Calculated properties

We ran r2SCAN+U on fairfieldite (Ca2Mn(PO4)2·2H2O) and found that its rms displacement along one axis at 0 K (Ca) is 0.049 Å, its rms displacement along one axis at 0 K (Mn) is 0.046 Å, its rms displacement along one axis at 0 K (H) is 0.127 Å, its rms displacement along one axis at 0 K (P) is 0.041 Å and its rms displacement along one axis at 0 K (O) is 0.059 Å.
When KPt2Se3 [R-3m] is calculated with r2SCAN+rVV10, the rms displacement along one axis at 0 K (K) is 0.069 Å, the rms displacement along one axis at 0 K (Pt) is 0.033 Å and the rms displacement along one axis at 0 K (Se) is 0.041 Å.
When BaCa2Ti2H14 [I4/mmm] is calculated with DFT-r2SCAN, the rms displacement along one axis at 0 K (Ba) is 0.039 Å, the rms displacement along one axis at 0 K (Ca) is 0.050 Å, the rms displacement along one axis at 0 K (Ti) is 0.041 Å and the rms displacement along one axis at 0 K (H) is 0.135 Å.
When Ba2PtSe [R-3m] is calculated with r2SCAN+rVV10, the rms displacement along one axis at 0 K (Ba) is 0.041 Å, the rms displacement along one axis at 0 K (Pt) is 0.041 Å and the rms displacement along one axis at 0 K (Se) is 0.047 Å.
When Sr2YMn3O8 [P4/mmm] is calculated with r2SCAN+U, the rms displacement along one axis at 0 K (Sr) is 0.041 Å, the rms displacement along one axis at 0 K (Y) is 0.036 Å, the rms displacement along one axis at 0 K (Mn) is 0.036 Å and the rms displacement along one axis at 0 K (O) is 0.060 Å.
We ran r2SCAN+rVV10 on Ca4Te2SeS [P2/m] and found that its rms displacement along one axis at 0 K (Ca) is 0.053 Å, its rms displacement along one axis at 0 K (Te) is 0.039 Å, its rms displacement along one axis at 0 K (Se) is 0.043 Å and its rms displacement along one axis at 0 K (S) is 0.055 Å.
When CaIn2As2 [R-3m] is calculated with r2SCAN+rVV10, the rms displacement along one axis at 0 K (Ca) is 0.054 Å, the rms displacement along one axis at 0 K (In) is 0.041 Å and the rms displacement along one axis at 0 K (As) is 0.043 Å.
When Pb3(PO4)2 [C2/c] is calculated with DFT-r2SCAN, the rms displacement along one axis at 0 K (Pb) is 0.038 Å, the rms displacement along one axis at 0 K (P) is 0.045 Å and the rms displacement along one axis at 0 K (O) is 0.066 Å.
When Fe3Al2Si3 [P-1] is calculated with DFT-r2SCAN, the rms displacement along one axis at 0 K (Fe) is 0.035 Å, the rms displacement along one axis at 0 K (Al) is 0.049 Å and the rms displacement along one axis at 0 K (Si) is 0.045 Å.
We ran r2SCAN+rVV10 on ZnIn2Te2Se2 [P1] and found that its rms displacement along one axis at 0 K (Zn) is 0.051 Å, its rms displacement along one axis at 0 K (In) is 0.043 Å, its rms displacement along one axis at 0 K (Te) is 0.041 Å and its rms displacement along one axis at 0 K (Se) is 0.046 Å.
We ran r2SCAN+U on SrMnO4 [P2_1/c] and found that its rms displacement along one axis at 0 K (Sr) is 0.044 Å, its rms displacement along one axis at 0 K (Mn) is 0.041 Å and its rms displacement along one axis at 0 K (O) is 0.068 Å.
When Zn(BF4)2 [C2/c] is calculated with r2SCAN+rVV10, the rms displacement along one axis at 0 K (Zn) is 0.054 Å, the rms displacement along one axis at 0 K (B) is 0.062 Å and the rms displacement along one axis at 0 K (F) is 0.071 Å.
When AgCrTe2 [R3m] is calculated with r2SCAN+rVV10, the rms displacement along one axis at 0 K (Ag) is 0.055 Å, the rms displacement along one axis at 0 K (Cr) is 0.045 Å and the rms displacement along one axis at 0 K (Te) is 0.039 Å.
We ran r2SCAN+U on spinel MgMn2O4 [I4_1/amd] and found that its rms displacement along one axis at 0 K (Mg) is 0.049 Å, its rms displacement along one axis at 0 K (Mn) is 0.039 Å and its rms displacement along one axis at 0 K (O) is 0.054 Å.
We ran DFT-r2SCAN on YInO3 [P6_3cm] and found that its rms displacement along one axis at 0 K (Y) is 0.035 Å, its rms displacement along one axis at 0 K (In) is 0.033 Å and its rms displacement along one axis at 0 K (O) is 0.055 Å.
When TlCu(CO3)(OH) [P6_3/m] is calculated with r2SCAN+rVV10, the rms displacement along one axis at 0 K (Tl) is 0.043 Å, the rms displacement along one axis at 0 K (Cu) is 0.046 Å, the rms displacement along one axis at 0 K (H) is 0.148 Å, the rms displacement along one axis at 0 K (C) is 0.055 Å and the rms displacement along one axis at 0 K (O) is 0.066 Å.
When Ba2OsH6 [Fm-3m] is calculated with DFT-r2SCAN, the rms displacement along one axis at 0 K (Ba) is 0.039 Å, the rms displacement along one axis at 0 K (Os) is 0.033 Å and the rms displacement along one axis at 0 K (H) is 0.142 Å.
When MgHgO2 [C2/c] is calculated with DFT-r2SCAN, the rms displacement along one axis at 0 K (Mg) is 0.052 Å, the rms displacement along one axis at 0 K (Hg) is 0.032 Å and the rms displacement along one axis at 0 K (O) is 0.056 Å.
We ran DFT-r2SCAN on Cu2MgO4 [I4_1/amd] and found that its rms displacement along one axis at 0 K (Cu) is 0.039 Å, its rms displacement along one axis at 0 K (Mg) is 0.053 Å and its rms displacement along one axis at 0 K (O) is 0.057 Å.
When Ba2ZrTiO6 [Fm-3m] is calculated with DFT-r2SCAN, the rms displacement along one axis at 0 K (Ba) is 0.035 Å, the rms displacement along one axis at 0 K (Zr) is 0.032 Å, the rms displacement along one axis at 0 K (Ti) is 0.039 Å and the rms displacement along one axis at 0 K (O) is 0.059 Å.
We ran DFT-r2SCAN on FePt2O6 [P-31m] and found that its rms displacement along one axis at 0 K (Fe) is 0.043 Å, its rms displacement along one axis at 0 K (Pt) is 0.025 Å and its rms displacement along one axis at 0 K (O) is 0.052 Å.
When SrTi(PO4)2 [C2/c] is calculated with DFT-r2SCAN, the rms displacement along one axis at 0 K (Sr) is 0.043 Å, the rms displacement along one axis at 0 K (Ti) is 0.039 Å, the rms displacement along one axis at 0 K (P) is 0.040 Å and the rms displacement along one axis at 0 K (O) is 0.059 Å.
We ran r2SCAN+U on Sr6UO8 [Fm-3m] and found that its rms displacement along one axis at 0 K (Sr) is 0.040 Å, its rms displacement along one axis at 0 K (U) is 0.026 Å and its rms displacement along one axis at 0 K (O) is 0.061 Å.
When Hf(AsO4)F [C2/m] is calculated with DFT-r2SCAN, the rms displacement along one axis at 0 K (Hf) is 0.028 Å, the rms displacement along one axis at 0 K (As) is 0.032 Å, the rms displacement along one axis at 0 K (O) is 0.059 Å and the rms displacement along one axis at 0 K (F) is 0.061 Å.
When Rb2MgTe2 [Ibam] is calculated with r2SCAN+rVV10, the rms displacement along one axis at 0 K (Rb) is 0.058 Å, the rms displacement along one axis at 0 K (Mg) is 0.062 Å and the rms displacement along one axis at 0 K (Te) is 0.047 Å.
When Ca5GeSe6 [C2/m] is calculated with r2SCAN+rVV10, the rms displacement along one axis at 0 K (Ca) is 0.052 Å, the rms displacement along one axis at 0 K (Ge) is 0.057 Å and the rms displacement along one axis at 0 K (Se) is 0.044 Å.
When InSbSe2 [R-3m] is calculated with r2SCAN+rVV10, the rms displacement along one axis at 0 K (In) is 0.048 Å, the rms displacement along one axis at 0 K (Sb) is 0.047 Å and the rms displacement along one axis at 0 K (Se) is 0.048 Å.
When SrMnPF [P4/nmm] is calculated with DFT-r2SCAN, the rms displacement along one axis at 0 K (Sr) is 0.041 Å, the rms displacement along one axis at 0 K (Mn) is 0.044 Å, the rms displacement along one axis at 0 K (P) is 0.050 Å and the rms displacement along one axis at 0 K (F) is 0.061 Å.
We ran r2SCAN+rVV10 on C6H6N9Na3O3 [P-62c] and found that its rms displacement along one axis at 0 K (Na) is 0.070 Å, its rms displacement along one axis at 0 K (C) is 0.059 Å, its rms displacement along one axis at 0 K (O) is 0.079 Å, its rms displacement along one axis at 0 K (N) is 0.067 Å and its rms displacement along one axis at 0 K (H) is 0.151 Å.
When NaCrSe2 [R-3m] is calculated with DFT-r2SCAN, the rms displacement along one axis at 0 K (Na) is 0.071 Å, the rms displacement along one axis at 0 K (Cr) is 0.042 Å and the rms displacement along one axis at 0 K (Se) is 0.041 Å.
We ran DFT-r2SCAN on Y3RhO6 [R-3] and found that its rms displacement along one axis at 0 K (Y) is 0.035 Å, its rms displacement along one axis at 0 K (Rh) is 0.030 Å and its rms displacement along one axis at 0 K (O) is 0.054 Å.
We ran r2SCAN+rVV10 on 2H-PbI2 and found that its rms displacement along one axis at 0 K (Pb) is 0.045 Å and its rms displacement along one axis at 0 K (I) is 0.050 Å.